When BaSr2LaRh in P4/mmm, No. 123 is calculated with r2SCAN, the modulus of rigidity is 12.1 GPa, the tensile modulus is 30.9 GPa, the Poisson's ratio is 0.27, the crystal density is 4.31 g cm⁻³, the bulk modulus B is 21.4 GPa and the universal elastic anisotropy (A_U) is 0.85.
We ran HSE06 on MgCr3(SO4)3(SeO4)3 in P1, No. 1 and found that its computed min. direct gap is 1.50 eV.
We ran r2SCAN+rVV10 on Y6Bi2TeSe3 in C2/m and found that its density of electronic states at ε_F is 0.36 per eV per atom.
We ran HSE06 on Na3Li2TcO6 in C2/m, No. 12 and found that its computed E_gap is 2.66 eV.
We ran r2SCAN on K2GdF5 in Pnma, No. 62 (at a temperature of 300 K) and found that its median phonon MFP for thermal transport is 9.8 nm, its median v_g (heat carriers) is 2.0 km s⁻¹ and its τ_median of heat-conducting phonons is 4.2 ps.
When TaSe2 in P-1 is calculated with r2SCAN+rVV10, the E_f is -0.92 eV/atom.
When Ba2CuTi2F14 in C2/c, No. 15 is calculated with r2SCAN+U, the magnitude of the Cu quadrupole coupling constant is 88.7 MHz, the highest Cu NQR frequency is 48.8 MHz, the main component V_zz of the EFG tensor at Ti is 3.17 ×10²¹ V/m², the Ti quadrupolar asymmetry parameter η_Q is 0.77, the magnitude of the Ti quadrupole coupling constant is 19.0 MHz and the highest Ti NQR frequency is 3.81 MHz.
We ran r2SCAN+rVV10 on LaY4Te5 in Immm and found that its density of electronic states at ε_F is 0.59 per eV per atom.